Simulation summary

1. tetragonal GeVO4 in I41md: r²SCAN+U and HSE06 (remark: signs depend on the cell's orientation) piezoelectric stress coefficient (e15) 0.43 C/m², piezoelectric stress coefficient (e31) 0.19 C/m², piezoelectric stress coefficient (e33) -1.50 C/m²
2. orthorhombic Y3O4Br in Cmcm, oxygen-site fluorine, crystallographic site 4c, frac. coords. [0, 0.57, 0.25]: r²SCAN with HSE06 band edges (remark: further charges may be stable) zero phonon line (hole capture at charge 0) 5.21 eV, relaxation energy (hole capture at charge 0) 1.24 eV, mean phonon energy (hole capture at charge 0) 34 meV, lower bound on the Huang Rhys factor (hole capture at charge 0) 36.7, classical barrier to nonradiative capture (hole capture at charge 0) 3.17 eV, emission peak if radiative (hole capture at charge 0) 3.97 eV
3. C20H12CuN2O4 in C2/c: HSE06 sizes of the largest moments within atomic spheres (Cu) 0.71 μB
4. Mo3S2SeTe3 in Cm: r²SCAN+rVV10 volume 22.3 Å³ per atom
5. monoclinic Sn5Se6 in C2/m: AM05 (remark: doubtful: it includes the strain energy of another functional's geometry) formation energy -0.40 eV per atom
6. Cs3BP2 in C2/c: r²SCAN and r²SCAN+rVV10 static dielectric constant 8.5
7. HgO in C2/c, neutral Hg vacancy, 36-atom cell, Hg-rich: r²SCAN+D3(BJ)+SOC (remark: doubtful: it includes the strain energy of another functional's geometry) formation energy 2.44 eV
8. orthorhombic ScTi2Al in Cmcm: r²SCAN Curie Weiss temperature -231 K, magnon bandwidth 280 meV, fastest magnon speed 85 km/s, slowest magnon speed 36 km/s